SiTeS in I212121 by r2SCAN+rVV10 => mean atomic volume 28 Å^3/atom
TaBa5N4F2 in Amm2 by r2SCAN => mean Ba Bader volume 27.0 Å³, mean Ta Bader volume 13.2 Å³, mean N Bader volume 19.4 Å³, mean F Bader volume 15.3 Å³
LiFeSe2O6 in I-42d by r2SCAN+U => mean atomic volume 14 Å^3/atom
intermetallic Ba2RhPdGa in P4/nmm, Rb_{Ba} (10-fold site), 25% Rb-doped by r2SCAN => a-axis lattice constant 4.492 Å, c 15.52 Å, average nearest-neighbor distance at the 10-coordinate dopant site 3.691 Å, atomic volume change ΔΩ/Ω_0 4.431 %
LiGaRh4O8 in F-43m by r2SCAN => C11 256 GPa, C12 134 GPa, C44 64.2 GPa
YNaGeCl6 in P-31c by r2SCAN+rVV10 => EFG V_zz (Na) 0.063 ×10²¹ V/m², EFG asymmetry parameter η at the Na site 0.00, magnitude of C_Q(Na) 0.159 MHz, highest ν_NQR(Na) 0.079 MHz, EFG V_zz (Y) 1.52 ×10²¹ V/m², EFG asymmetry parameter η at the Y site 0.00
Ca4Bi1.467P0.533O in I4/mmm, chemically disordered alloy by HSE06 => separation between the VBM and the conduction-band edge close to wave vector (0, 0, 0.48) 1.72 eV
Y3NiAl3Sn2 in P-62m by r2SCAN => reflectance trough wavelength 490 nm, dip reflectivity R_dip 47 %
AlWO3 in R-3 by HSE06 => theoretical VBM–CBM gap 0.9 eV
Sr4O(SeO3)Se2 in Pm, Cl on O's site, site 1b at 0.67 0.5 0.33 by HSE06 => ε(+/-) − E_v 2.29 eV, E_c − ε(+/-) 1.06 eV
NaGaF4 in Pbcn by r2SCAN => enthalpy of formation -3.0 eV per atom
Ni2PdS4 (nickel palladium sulfide) in Cmmm, under an applied pressure of 12 GPa by PBEsol => frequency of the lowest Γ-point optical mode (negative values denote imaginary frequencies) 65.30 cm-1
MoW2S4Te2 in Cm by optB88-vdW (remark: doubtful: it includes the strain energy of another functional's geometry) => enthalpy of formation -0.7 eV per atom
kesterite ZnCu2SiTe4, NSP calculation by HSE06 => enthalpy of formation -0.3 eV per atom
Nb2GaC(0001)/RbErS2(0001) interface by r2SCAN+rVV10 with HSE06 band edges (remark: this method failed a lab check: a barrier's change between two metals on one substrate; 4f levels left out) => n-type SBH 2.89 eV, p-type SBH 0.273 eV
intermetallic RuRhInSn in Pmmm by r2SCAN => mean interband ε″ (800–2500 nm) 25
Ba3CaSi2 (barium calcium silicide) in Ibam, Ba_{i}, Δμ at the growth limit of lowest defect ΔH_f by r2SCAN with HSE06 band edges (remark: further charges may be stable) => formation energy at the VBM for charge state +2 0.32 eV, formation energy at the VBM for charge state +1 0.65 eV, formation energy at the VBM for charge state 0 0.99 eV
olivine-type Mg2GeS4, Fe_{Mg}, Wyckoff position 4a (0, 0, 0) by r2SCAN with HSE06 band edges => emission bandwidth at 300 K for electron capture by a center of charge +1 0.32 eV
Al4Sb3As in P-43m, As_{Al} by r2SCAN+rVV10 with HSE06 band edges => ε(2+/+) − E_v 0.16 eV, E_c − ε(2+/+) 1.26 eV, ε(+/0) − E_v 0.61 eV, E_c − ε(+/0) 0.80 eV
Cu2GaAlTe4 (copper gallium aluminum telluride) in I-42m by r2SCAN and r2SCAN+rVV10 => high-frequency dielectric constant ε_∞ 10.2, ionic contribution to the dielectric constant 1.71, refractive index 3.19, birefringence δ 0.105, normal-incidence reflectance below the band gap 0.273, electronic polarisability 38.8 Å³ per formula unit
BaSrO2 in P4/mmm by HSE06 => high-frequency dielectric constant ε_∞ 3.53, refractive index 1.88, birefringence δ 0.001, normal-incidence reflectance below the band gap 0.093, electronic polarisability 8.47 Å³ per formula unit
Y4GeN3 in P63/mmc, (10-10) surface, ending in Y2GeN2 over Y4N2 by r2SCAN => outward relaxation of surface Y atoms relative to the slab center -0.17 Å, outward relaxation of surface Ge atoms relative to the slab center -1.08 Å, outward relaxation of surface N atoms relative to the slab center -0.46 Å
ErPdSb in F-43m by r2SCANh => bulk elastic modulus 102 GPa
Cu2MoSe4 (copper molybdenum selenide) in I-42m by HSE06 with spin–orbit coupling => σ_a/τ (undoped, 900 K) 0.0012 ×10¹⁸ per Ω m s, undoped conductivity σ along lattice vector c divided by scattering time τ at 900 K 0.00060 ×10¹⁸ per Ω m s